DFT results

[HSEsol] MnCuGa in P6₃/mmc, +1.6% biaxial strain in the (11-20) plane: calculated band-gap energy = 0.0 eV
[r2SCAN] Ag₆SnBi in P6̄m2: calculated band-gap energy = 0.0 eV
[r²SCAN+rVV10 with HSE06 band edges] trigonal Sb₂Te(0001) on top of orthorhombic PdP₂O₆(210) (remark: this method failed a lab check: a barrier's change between two metals on one substrate): Ec − EF at the interface = 2.26 eV, EF − Ev at the interface = 1.70 eV
[r2SCAN] chalcopyrite BeGeP₂ (remark: signs depend on the cell's orientation): piezoelectric stress constant (e14) = -0.14 C/m², piezoelectric stress constant (e36) = -0.13 C/m²
[HSE06] CeScI₆ in P3̄1m: calculated band-gap energy = 2.4 eV
[r²SCAN+U] SrIn₂CrF₈ in P1̄: magnetisation μ0M = 0.26 T
[r²SCAN+U] Ni₂PdO₄ in Cmmm: first-neighbor distance r(Pd–O) = 1.99 Å, first-neighbor distance r(Ni–O) = 2.10 Å
[r2SCAN] GaAlSn in P2₁/m: CIE L* = 95, color coordinate a* = 0.00, CIE b* = 0.00, C* (CIELAB color) = 0.00
[r2SCAN] Ti₂PtZn₂ in I4/mmm: main component Vzz of the EFG tensor at Ti = 1.55 ×10²¹ V/m², ηQ(Ti) = 0.00, Ti NQCC (absolute value) = 9.28 MHz, max. NQR freq. (Ti) = 1.99 MHz, main component Vzz of the EFG tensor at Zn = -1.55 ×10²¹ V/m², ηQ(Zn) = 0.00
[r2SCAN] BaPd₂Zn₂ in Fddd: density of states at the Fermi energy = 0.39 per eV per atom
[r2SCAN] Y₃Au₂Zn₂Si₄ in Immm: bulk resistivity times mean free path along the axis where the product is largest = 23.4 ×10⁻¹⁶ Ω m²
[r2SCAN] SrSc₂O₄ in Pnma: u_rms(Sr) along a at 298 K = 0.069 Å, root-mean-square displacement of strontium atoms along b at 298 K = 0.065 Å, u_rms,∥c(Sr, 298 K) = 0.074 Å, u_rms(Sc) along a at 298 K = 0.065 Å, root-mean-square displacement of scandium atoms along b at 298 K = 0.061 Å, u_rms,∥c(Sc, 298 K) = 0.062 Å
[SCAN+rVV10] YZrNO₂ in I2₁2₁2₁: effective mass of electrons = 0.58 m0
[r2SCAN] filled skutterudite LaFe₄As₁₂ (remark: has imaginary modes; without LO-TO splitting): maximum zone-center phonon frequency (no LO-TO splitting) = 304 cm^-1
[r2SCAN] ZrTi₂Ni₂Pd₂As₄ in Pm: first-neighbor distance r(Ni–As) = 2.33 Å, first-neighbor distance r(Pd–As) = 2.43 Å, first-neighbor distance r(Ti–As) = 2.60 Å, first-neighbor distance r(Zr–As) = 2.60 Å
[r²SCAN+rVV10] AgPS₄ in P1̄: C45 = -13.2 GPa, C46 = -10.5 GPa, C56 = 8.9 GPa
[r2SCAN] MgCd₂ZnTe₄ in P3m1: effective mass of electrons = 0.13 m0
[r2SCAN] Ba₂PdGe₃ in Fmmm: unscreened Drude plasma energy = 2.55 eV, lowest of the three principal unscreened plasma energies = 1.46 eV, energy of the lowest-lying plasmon = 11.22 eV, solar absorptance of an opaque sample = 57 %, T_vis of a 10 nm film = 43 %, energy width ΔE of the hyperbolic window = 0.00 eV
[r²SCAN+rVV10] LiCeEuSe3 in Cmcm: Eu NQCC (absolute value) = 175 MHz, max. NQR freq. (Eu) = 50.0 MHz
[r²SCAN+rVV10] CuAu₃Te₂ in R3̄m: dE_g/dP = -81.7 meV/GPa, calculated V(dE_g/dV) = 2.94 eV, calculated logarithmic volume derivative of the minimum direct bandgap = 4.01 eV, bulk modulus under hydrostatic loading = 36.0 GPa
[r²SCAN+rVV10] ZrN₂I₄ in P1̄: electron DOS mass mde = 4.4 m0, effective density of states in the conduction band at room temperature = 2.3e+20 per cm³, splitting between the lowest and second-lowest conduction bands = 1.28 eV, effective mass (holes) = 0.89 m0, hole density-of-states effective mass = 1.5 m0, NV (300 K) = 4.7e+19 per cm³
[r²SCAN+rVV10] La₇BBr₁₂ in R3̄: avg. Bader vol. (La) = 24.0 Å3, avg. Bader vol. (B) = 25.5 Å3, avg. Bader vol. (Br) = 39.4 Å3
[r²SCAN+U] Fe₃Al₂Si₃O₁₂ in Cc: B/G = 1.86, compressional wave velocity = 8.46 km s⁻¹, S-wave velocity VS = 4.73 km s⁻¹, mean sound speed = 5.27 km s⁻¹, Debye temperature = 738 K, κph,min = 2.2 W/(m·K) [observed: Fe3Al2Si3O12 (almandine, Ia-3d): longitudinal speed of sound 8.42 km/s (298 K, Voigt-Reuss-Hill average), transverse speed of sound 4.68 km/s (298 K, Voigt-Reuss-Hill average)]
[HSE06] Cd₃PbSn₂Se₄Te₂ in C2: formation energy per atom = -0.5 eV per atom
[r²SCAN+SOC] K₃MnSc₃Te₈ in R3̄m: Mn orbital moment for magnetization along the c axis = 0.051 μB, manganese orbital moment m_orb for S ∥ a = 0.046 μB
[r2SCAN] Mg₃Cu₂Ga in Fd3̄m: CIE L* = 90, color coordinate a* = -1, CIE b* = 5, C* (CIELAB color) = 5
[r²SCAN with HSE06 band edges] 10H-ZnS, zinc-on-sulfur antisite, site 2a at 0 0 0.28, in the growth that favours it most: energy of formation for net charge +2 with the electron chemical potential at the VBM = -0.66 eV, energy of formation for net charge +1 with the electron chemical potential at the VBM = 1.08 eV, energy of formation for net charge 0 with the electron chemical potential at the VBM = 3.04 eV, energy of formation for net charge -1 with the electron chemical potential at the VBM = 5.93 eV, energy of formation for net charge -2 with the electron chemical potential at the VBM = 9.36 eV
[r²SCAN+rVV10] BaNiSb₂ in Cmcm: Im ε_inter at ħω = 0.5 eV = 48, Im ε_inter at ħω = 0.75 eV = 34, Im ε_inter at ħω = 1 eV = 25, Im ε_inter at ħω = 1.25 eV = 23, Im ε_inter at ħω = 1.5 eV = 19, Im ε_inter at ħω = 2 eV = 12
[DD-RSH-CAM] ordered In₀.₂₅Ga₀.₇₅N in Cm, hydrogen in an interstitial position: (0/+) charge transition level above the VBM = 2.43 eV, (0/+) charge transition level below the CBM = 0.02 eV
[r2SCAN] Mg₇Ag₂ in P3̄m1: C11 = 95.7 GPa, C12 = 40.9 GPa, C13 = 15.6 GPa, C33 = 108 GPa, C44 = 18.8 GPa, C14 = 15.0 GPa
[r2SCAN] Y₃ZnAl₃Ge₂ in P6̄2m: C11 = 137 GPa, C12 = 60.7 GPa, C13 = 54.7 GPa, C33 = 159 GPa, C44 = 72.6 GPa
[HSE06] Ba₂CaS₃ in Immm: calculated band-gap energy = 3.1 eV